CaPd2Al2 in I4/mmm; r2SCAN meta-GGA; interband ε2 (3 eV) 4.0; interband ε2 (5 eV) 4.5
SnGaAu2Sr in I-4m2; r2SCAN meta-GGA; interband ε2 (0.5 eV) 56; interband ε2 (0.75 eV) 30; interband ε2 (1 eV) 22; interband ε2 (1.25 eV) 27; interband ε2 (1.5 eV) 27; interband ε2 (2 eV) 12
SnRh2Si in P2_1/c; r2SCAN meta-GGA; interband ε2 (3 eV) 15; interband ε2 (5 eV) 11
Sn3Pd4Sr2Si in P-4m2; r2SCAN meta-GGA; interband ε2 (3 eV) 4.2; interband ε2 (5 eV) 7.1
Ga2ZnAu2La in P-3m1; r2SCAN meta-GGA; interband ε2 (0.5 eV) 42; interband ε2 (0.75 eV) 52; interband ε2 (1 eV) 39; interband ε2 (1.25 eV) 26; interband ε2 (1.5 eV) 19; interband ε2 (2 eV) 17
HfPtSi in Pnma; r2SCAN meta-GGA; interband ε2 (3 eV) 15; interband ε2 (5 eV) 11
Ga7Rh12Ca5 in R-3m; r2SCAN meta-GGA; interband ε2 (0.5 eV) 74; interband ε2 (0.75 eV) 58; interband ε2 (1 eV) 49; interband ε2 (1.25 eV) 35; interband ε2 (1.5 eV) 28; interband ε2 (2 eV) 17
Sc4AsSe2 in Cmcm; r2SCAN meta-GGA; interband ε2 (3 eV) 5.4; interband ε2 (5 eV) 7.6